Simulation summary

crystal & symmetry & system & theory & remark & result \\
\hline
monoclinic TaNbSi$_{4}$ & C2/m, no. 12 & - & r2SCAN & - & avg. Bader charge (Ta) 0.94 e; avg. Bader charge (Nb) 0.91 e; avg. Bader charge (Si) -0.46 e \\
orthorhombic La$_{3}$Ir$_{2}$Pt$_{2}$Si$_{4}$ & Immm, no. 71 & - & r2SCAN & - & real permittivity ε′ at 633 nm 2.5; Im(ε) at 633 nm 13 \\
tetragonal LiCd$_{2}$GaS$_{4}$ & I$\bar{4}$2m, no. 121 & - & SevenNet-0 (machine-learned potential) & - & G$_{H}$ 16.97 GPa; E$_{Hill}$ 44.81 GPa; elastic constant C$_{11}$ 54.86 GPa; elastic constant C$_{12}$ 32.51 GPa; elastic constant C$_{13}$ 35.75 GPa; elastic constant C$_{33}$ 56.93 GPa \\
cubic Hf$_{4}$GaO$_{8}$ & F$\bar{4}$3m, no. 216 & - & SevenNet-0 (machine-learned potential) & - & atomic volume 15.9 A^3/atom \\
tetragonal PaUO$_{4}$ & I4$_{1}$/amd, no. 141 & - & r²SCAN+U & - & effective mass of electrons in the (001) plane 2.3 mₑ; electron mass parallel to the c-axis 4.4 mₑ \\
rhombohedral Ac$_{2}$SH$_{4}$ & R$\bar{3}$m, no. 166 & - & PBEsol & - & orientationally averaged effective hole mass (harmonic average) 0.364 mₑ; G$_{H}$ 40.35 GPa; E$_{Hill}$ 101.7 GPa; elastic constant C$_{11}$ 147.0 GPa; elastic constant C$_{12}$ 45.97 GPa \\
cubic Ca$_{3}$AsCl$_{3}$ & Pm$\bar{3}$m, no. 221 & self-trapped hole & r²SCAN+rVV10 & no self-trapped carrier was found & stabilisation energy of the self-trapped state 0.00 eV \\
tetragonal Ca$_{2}$As & I4/mmm, no. 139 & - & r²SCAN+rVV10 & - & avg. Bader charge (Ca) 1.28 e; avg. Bader charge (As) -2.15 e \\
Zr$_{0.375}$Hf$_{0.625}$SiO$_{4}$ & I4$_{1}$/amd, no. 141 & random alloy & r2SCAN & - & atomic volume 10.8 A^3/atom \\
HfZrS2Te2 & Cm & -1% biaxial strain in the (100) plane & r²SCAN+D3(BJ) & - & wavenumber of the lowest-lying optical phonon at the Brillouin zone centre (negative if imaginary) 64.92 cm⁻¹ \\
ML MoSSe (S side down) contacted by VN(100) & - & - & r²SCAN+rVV10 & - & unrelaxed W$_{sep}$ 0.781 J/m2; interface distance d 2.71 Å; WF of the contact 3.77 eV; vacuum level with the sheet relative to that without it 0.157 eV \\
monoclinic K$_{2}$Sc$_{2}$TiS$_{6}$ & C2/m, no. 12 & - & r2SCAN & - & EFG V$_{zz}$ (K) -2.54 ×10²¹ V/m²; asymmetry parameter η of the K EFG tensor 0.11; K quadrupolar coupling constant C$_{Q}$ (absolute value) 3.70 MHz; position of the highest-frequency peak in the potassium NQR spectrum 1.85 MHz; EFG V$_{zz}$ (Sc) 0.27 ×10²¹ V/m²; asymmetry parameter η of the Sc EFG tensor 0.27 \\
monoclinic C$_{6}$H$_{16}$I$_{2}$N$_{2}$Pt & C2/c, no. 15 & - & r²SCAN+rVV10 & - & EFG V$_{zz}$ (N) -4.23 ×10²¹ V/m²; asymmetry parameter η of the N EFG tensor 0.12; N quadrupolar coupling constant C$_{Q}$ (absolute value) 2.09 MHz; position of the highest-frequency peak in the nitrogen NQR spectrum 1.63 MHz; EFG V$_{zz}$ (I) 60.3 ×10²¹ V/m²; asymmetry parameter η of the I EFG tensor 0.20 \\
stannite-type Cu$_{2}$ZnSiTe$_{4}$ & - & - & r²SCAN+SOC & The undoped crystal's own electrons and holes change the coefficient by 10 μV/K or more up to 10¹⁹ per cm³ at 600 K and up to 10¹⁹ at 900 K, and the second set's often at heavier doping and lower temperature too. Those values, of which some even have their sign reversed, hang on the gap, and on giving electrons and holes the same relaxation time. r2SCAN usually makes a gap too narrow. HSE06 gives these bands a gap of 0.84 eV & σ$_{aa}$/τ at zero doping and T = 300 K 0.0014 ×10¹⁸ per Ω m s; σ$_{aa}$/τ at zero doping and T = 600 K 0.13 ×10¹⁸ per Ω m s; σ$_{aa}$/τ at zero doping and T = 900 K 0.82 ×10¹⁸ per Ω m s; undoped electrical conductivity over relaxation time along the c axis at room temperature 0.0012 ×10¹⁸ per Ω m s; undoped electrical conductivity over relaxation time along the c axis at 600 K 0.11 ×10¹⁸ per Ω m s; undoped electrical conductivity over relaxation time along the c axis at 900 K 0.67 ×10¹⁸ per Ω m s \\
orthorhombic Ta$_{3}$Al$_{5}$ & Pmmm, no. 47 & - & HSE06 & doubtful: it includes the strain energy of another functional's geometry & formation energy from the elements -0.28 eV per atom \\
Cd2Sn3O8 & P4332 & - & r2SCAN & - & magnetic moment 0.00 μB/atom \\